Simulation summary

Crystal; Symmetry; Theory; Result
Cu2GeSe3; Cmc21; MACE-MPA-0 (machine-learned potential); "unit-cell volume 534.2 Å³; number of formula units Z 4"
rhombohedral CdEu4STe4; R3m; PBEsol; unit-cell volume (hexagonal axes, Z = 3) 890.8 Å³
orthorhombic Ge2BiSb3Se8; C222; optB88-vdW; "unit-cell volume 779.2 Å³; number of atoms in the cell 28"
CuAu-I ordered InGaAs2; P-4m2; PBEsol; "unit-cell volume (4 atoms) 102.0 Å³; volume per atom 25.51 Å³"
Rb2Sn2O3; Imma; r²SCAN; "unit-cell volume 653.5 Å³; number of formula units Z 4"
trigonal In2Ge2Te5; P312; r2SCAN+rVV10; "unit-cell volume 1736 Å³; number of atoms in the cell 54"
orthorhombic TaNbV2N4 (tantalum niobium vanadium nitride); Pmm2; r²SCAN; "unit-cell volume 77.92 Å³; number of formula units Z 1; volume per atom 9.740 Å³"
monoclinic Li4Ti3Sn2O12 (lithium titanium tin oxide); C2/c; HSE06; "unit-cell volume 927.4 Å³; number of formula units Z 4"
hexagonal MnBC; P-6m2; PET-OMat-S (machine-learned potential); "unit-cell volume (Z = 1) 25.06 Å³; volume per atom 8.352 Å³"
orthorhombic MnTe (manganese telluride); Cmc21; HSE06; "unit-cell volume 260.1 Å³; number of atoms in the cell 8"
orthorhombic intermetallic PtPd5Cu6; Cmmm; r²SCAN; unit-cell volume (24 atoms) 318.1 Å³
Ti7TaC8; Fm-3m; r²SCAN; "unit-cell volume (64 atoms) 657.3 Å³; volume per atom 10.27 Å³"
Mg2InCuAl3Ge2; Amm2; PBEsol; unit-cell volume (18 atoms) 321.7 Å³
AuLiCuPSe4; I-4; PBEsol; "unit-cell volume 347.6 Å³; number of atoms in the cell 16; volume per atom 21.73 Å³"
orthorhombic Zn2HfO4 (zinc hafnium oxide); Imma; HSE06; unit-cell volume (28 atoms) 331.4 Å³
tetragonal ZnSnSeTe; P4/mmm; PBE; "unit-cell volume 104.6 Å³; number of formula units Z 1"